Computed values

Within r2SCAN+U and HSE06, Mn2FeGaO6 (P1) is found to have a static dielectric constant κ of 16.

Within r2SCAN meta-GGA, BaP4O11 (P21/c) is found to have a principal component of the electric field gradient at the barium site of 15.2 ×10²¹ V/m², a Ba-site field-gradient asymmetry parameter of 0.93, a magnitude of the Ba quadrupole coupling constant of 86.9 MHz and a highest NQR transition frequency for Ba of 49.4 MHz.

Within r2SCAN+rVV10, NpPu3Rb4S8 (R-3m, no. 166) is found to have a ΔE_hull of 0.0 meV atom⁻¹, a cohesive energy of 4.70 eV per atom, a ρ_calc of 5.72 g/cm³ and a ΔEf with SOC of -1.921 eV per atom.

Within r2SCAN meta-GGA, nickel-palladium metallic glass (80 at.% Ni and 20 at.% Pd) (remark: a learned potential made the glass) is found to have a density d of 9.63 g/cm³.

Within GGA-PBEsol, Cl at the O position in HLaO (R-3m, no. 166) (1 of 8 replaced) is found to have a total magnetic moment per cell of 1 Bohr magnetons and a highest spin moment of any atom of 0.056 Bohr magnetons.

Within r2SCAN meta-GGA, Ga3LaMn (I-4m2, no. 119) is found to have a Ga–Ga nearest-neighbor distance of 2.53 Å, a minimum Mn–Ga interatomic distance of 2.60 Å and a minimum La–Ga interatomic distance of 3.27 Å.

AgCuO4Sb (Imma, no. 74) was studied in r2SCAN meta-GGA, where its electron m* (∥ b) equals 0.25 m_e, its electron effective mass along [100] equals 0.33 m_e and its electron m* (∥ c) equals 0.34 m_e.

CuAu-ordered CuInS2 was studied in phonons at Γ and the response to a field (r2SCAN), where its DC dielectric constant specified in the AMSET settings equals 12.1 and its effective polar optical phonon energy ħω_po equals 33 meV.

Within HSE06 + spin-orbit coupling, holes in YNiSb (F-43m) is found to have a (PF/τ)_max (300 K, abs(S) ≥ 100 μV/K) of 4.9 ×10¹⁰ W/(m K² s) and a (PF/τ)_max (600 K, abs(S) ≥ 100 μV/K) of 17 ×10¹⁰ W/(m K² s).

Within r2SCAN+U, CoGa2O6Pt (Pcca, no. 54) (remark: the magnetic order is undecided) is found to have a largest site-resolved magnetic moment of 2.56 Bohr magnetons, a Js of 0.00 T and an E(lowest non-FM order) − E(FM) of -1 meV per magnetic atom.

Within r2SCAN+D3(BJ), Ag2Al2Ga (P-3m1, no. 164) (at the lattice parameters of Pd2GaAl2) is found to have a density of electronic states g(E) within roughly 0.2 eV on either side of the Fermi level of 0.250 states/eV per atom.

Within GGA-PBEsol, PdAuSn8 (P2/c) (2 + 2 superlattice) is found to have a ΔEf of -0.2 eV per atom.

amorphous Si86N14 at 2.344 g/cm³ was studied in r2SCAN+rVV10 (remark: a learned potential made the glass; this method failed its lab check; its conductivities tend to be low), where its AF thermal conductivity at 300 K equals 0.765 W/mK and its thermal diffusivity κ/(ρc) at 300 K equals 0.449 mm²/s.

Conduction electrons in BiLaO6Sr2 (P2_1/c, no. 14) was studied in HSE06 + spin-orbit coupling, where its (PF/τ)_max (300 K) equals 7.1 ×10¹⁰ W/(m K² s), its (PF/τ)_max (600 K) equals 22 ×10¹⁰ W/(m K² s) and its (PF/τ)_max (900 K) equals 38 ×10¹⁰ W/(m K² s).

AgK5O2Se (P4/mmm, no. 123) was studied in r2SCAN+rVV10, where its energy offset between the first and second valence bands equals 0.00 eV.

Within r2SCAN meta-GGA, Ca2AuGa3 (Cm) is found to have a 400–700 nm absorption cross section per volume of a sphere in water in the small-particle limit of 15 μm²/μm³ and a 700–1350 nm absorption cross section per volume of a sphere in water in the small-particle limit of 5.0 μm²/μm³.